Calculated properties

compound & space group & case & method & remark & result \\
\hline
AgIn5Se4S4 & P-42m, no. 111 & 300 K & r²SCAN+rVV10 & - & κ_ph 1.8 W/mK; lattice thermal conductivity without isotope scattering 1.8 W/mK; phonon thermal conductivity for a grain size of 100 nm 1.2 W/mK; lattice thermal diffusivity α_L 1.2 mm²/s; volumetric specific heat at constant volume 1.45 MJ/(m³ K); heat-capacity-weighted relative anharmonic linewidth (% of phonon frequency) 2.1 \\
Mg2ZnAs2 & P3m1, no. 156 & 300 K & DFT (r2SCAN) & - & frequency below which phonons contribute 50% of κ_L in 100 nm grains 65 cm⁻¹; frequency below which phonons contribute 90% of κ_L in 100 nm grains 137 cm⁻¹ \\
CsAgCl2 & Cmcm & interstitial Cl & r²SCAN+rVV10 with HSE06 band edges & further charges may be stable & PL FWHM (300 K, electron capture, initial charge 0) 0.51 eV \\
BiScO4 & P2/c & holes & HSE06 + spin-orbit coupling & - & max. power factor/τ (T = 300 K) 21 ×10¹⁰ W/(m K² s); max. power factor/τ (T = 600 K) 34 ×10¹⁰ W/(m K² s); max. power factor/τ (T = 900 K) 38 ×10¹⁰ W/(m K² s) \\
CeB2O4Cl & P-1, no. 2 & - & r²SCAN+U & - & Ce magnetic moment 0.95 Bohr magnetons \\
CrSn2F6 & P-1, no. 2 & - & r²SCAN+U+rVV10 & - & average Cr Bader charge 1.60 e; average Sn Bader charge 1.58 e; average F Bader charge -0.80 e \\
C2H7N3O2 & P-1 & -2.4% biaxial strain in the (010) plane & B3LYP & - & calculated E_g^dir 5.457 eV \\
MgGa2SnN4 & I-42m, no. 121 & - & r²SCAN+rVV10 & - & lattice thermal conductivity along the a axis at 300 K from the Boltzmann transport equation with r2SCAN 69.81 W/mK; lattice contribution to the thermal conductivity along b at 300 K (Boltzmann transport, r2SCAN meta-GGA) 69.81 W/mK; lattice contribution to the c-axis thermal conductivity at 300 K from Boltzmann transport theory at the r2SCAN level 70.07 W/mK; cutoff MFP giving half of the total lattice thermal conductivity at 300 K by the BTE with the r2SCAN meta-GGA 315.1 nm; average lattice thermal conductivity κ_L at 300 K without isotope scattering (Boltzmann transport equation, r2SCAN) 77.91 W/mK; four-phonon scattering rate of heat-carrying phonons normalized to their total rate at 300 K (Boltzmann equation, r2SCAN functional) 2.6 % \\
AcScO2Se & P4mm, no. 99 & - & DFT (r2SCAN) & - & ΔE_hull 75 meV per atom; atomisation energy per atom 6.45 eV per atom; volumetric mass density 6.22 g/cm^3; formation enthalpy with spin-orbit coupling -3.293 eV per atom \\
amorphous Si61Al39 oxynitride with 31% N & - & - & DFT (r2SCAN) & a learned potential made the glass & static k value 6.714 \\
Cu2HgSnTe4 & I-42m & holes & HSE06 + spin-orbit coupling & - & thermopower at 600 K for a doping level of 1e+18 cm⁻³ -54 uV/K; thermopower at 600 K for a doping level of 1e+19 cm⁻³ 224 uV/K; thermopower at 600 K for a doping level of 1e+20 cm⁻³ 149 uV/K; thermopower at 600 K for a doping level of 1e+21 cm⁻³ 55 uV/K \\
hexagonal CdSe(10-10) on top of tetragonal SnO2(110) & - & - & r²SCAN+rVV10 with HSE06 band edges & - & valence band discontinuity ΔE_v (positive if higher in the film) 2.02 eV; conduction band discontinuity ΔE_c (positive if higher in the film) 0.62 eV \\
BaZnGaF7 & P21/c, no. 14 & oxygen substituting for fluorine, Wyck. 4e, frac. coords 0.02 0.52 0.73, defect's lowest-energy growth limit & r²SCAN with HSE06 band edges & - & E_form at the VBM (q = +1) 0.63 eV; E_form at the VBM (q = 0) 1.98 eV; E_form at the VBM (q = -1) 5.12 eV \\
CdIn2I2Br2 & C2/m & - & hybrid DFT (HSE06) & - & calculated 1L band gap 2.87 eV \\
bismuth copper oxyselenide & P4/nmm, no. 129 & fluorine substituting for oxygen, defect formation energy minimized over growth conditions & r²SCAN with HSE06 band edges & - & E_form at the VBM (q = 0) 1.20 eV; E_form at the VBM (q = -1) 2.88 eV \\
NiAu & P4/nmm, no. 129 & (101) slab, 10.4 Å thick film & hybrid DFT (HSE06) & doubtful: the cells may be in different spin or electronic states, so their differences needn't come from the stated change & DOS near E_F (about ±0.2 eV) 0.247 states/eV per atom; spin polarization near the Fermi level -5.78 %; largest atomic spin magnetic moment 1.042 Bohr magnetons \\
Ti3S3Se2Te & P3m1 & - & r²SCAN+rVV10 & - & DOS near E_F (about ±0.2 eV) 0.287 states/eV per atom; isotropic shear modulus μ (Hill approximation) 24.60 GPa; isotropic Young's modulus in the Voigt–Reuss–Hill (VRH) scheme 60.46 GPa; single-crystal elastic constant C11 122.2 GPa; single-crystal elastic constant C12 28.58 GPa; single-crystal elastic constant C13 11.36 GPa \\
BaIrPdO6 & P312 & - & DFT (r2SCAN) & - & lowest q = 0 optical phonon frequency ν_opt (minus sign if imaginary) 87.76 cm⁻¹ \\
NbCoGa & P-62m, no. 189 & - & DFT (r2SCAN) & - & Fermi-level density of states 0.058 per eV per atom \\
Sr3Au2 & R-3, no. 148 & - & DFT (r2SCAN) & - & high-frequency edge of the phonon DOS 134 cm⁻¹; first moment of the normalized phonon density of states 76 cm⁻¹; Θ_D from the first moment of the phonon DOS 146 K; maximum phonon gap 0 cm⁻¹; E_ZPE 14.2 meV per atom; constant-volume specific heat capacity at 298 K 0.187 kJ/(kg K) \\
In3GaPSb3 & R3m & (11-20) surface, 6.6 Å film & hybrid DFT (HSE06) & doubtful: it includes the strain energy of another functional's geometry & E_surf 0.47 J m⁻² \\
La3Mg2Zn7 & R-3m & - & DFT (r2SCAN) & - & width of the hyperbolic frequency range 0.00 eV; average imaginary part of the interband relative permittivity (800–2500 nm) 49 \\
RuP3 & P-1, no. 2 & 600 K & DFT (r2SCAN) & - & third-order anharmonic force in classically sampled thermal configurations as a percent of the harmonic force 16; percentage contribution of four-phonon processes to the scattering of heat-carrying phonons 3; percentage of κ_lat carried by phonon coherences 1 \\
Ba2Sn3O8 & C2/m, no. 12 & antimony substituting for tin, site 2a: 0 0 0 & hybrid DFT (HSE06) & further charges may be stable & trap level E_t − E_v (0/+) 3.81 eV; donor ionization energy (0/+) 0.05 eV \\
Au2O(SeO3)2 & Pba2, no. 32 & interstitial lithium, at the chemical potentials of the host's decomposition phases & r²SCAN+rVV10 with HSE06 band edges & further charges may be stable & E_form at the VBM (q = +1) -0.46 eV; E_form at the VBM (q = -1) 4.89 eV \\
La2ZrS5 & Pnma, no. 62 & holes & HSE06 + spin-orbit coupling & - & thermopower at 900 K for a doping level of 1e+18 cm⁻³ 612 uV/K; thermopower at 900 K for a doping level of 1e+19 cm⁻³ 416 uV/K; thermopower at 900 K for a doping level of 1e+20 cm⁻³ 233 uV/K; thermopower at 900 K for a doping level of 1e+21 cm⁻³ 101 uV/K \\
Ni3Cr2O8 & C2221, no. 20 & - & PBEsol+U & without LO-TO splitting & highest optical phonon frequency at Γ 843 cm⁻¹ \\
dehydroxylated pyrophyllite (Al2Si4O11) & - & oxygen monovacancy, site 1a: 0 0 0 & hybrid DFT (HSE06) & - & trap level E_t − E_v (+/2+) 1.96 eV; trap depth E_c − E_t (+/2+) 4.16 eV; trap level E_t − E_v (0/+) 2.16 eV; donor ionization energy (0/+) 3.96 eV \\
Cu5Te6 & C2/m, no. 12 & - & DFT (r2SCAN) & - & average Cu Bader charge 0.25 e; average Te Bader charge -0.21 e \\
Ta2Co2AlSb & I-42d, no. 122 & 300 K & DFT (r2SCAN) & - & third-order anharmonic force in classically sampled thermal configurations as a percent of the harmonic force 11; percentage contribution of four-phonon processes to the scattering of heat-carrying phonons 2; percentage of κ_lat carried by phonon coherences 1 \\
ScIrRh6 & Fm-3m, no. 225 & - & DFT-PBEsol & - & lowest q = 0 optical phonon frequency ν_opt (minus sign if imaginary) 119.0 cm⁻¹; electron-phonon coupling constant λ 0.335; electron mean free path λ (300 K) 8.184 nm \\
TiFeCoGa & F-43m & electrons & HSE06 + spin-orbit coupling & - & thermopower at 600 K for a doping level of 1e+18 cm⁻³ -789 uV/K; thermopower at 600 K for a doping level of 1e+19 cm⁻³ -591 uV/K; thermopower at 600 K for a doping level of 1e+20 cm⁻³ -394 uV/K; thermopower at 600 K for a doping level of 1e+21 cm⁻³ -205 uV/K \\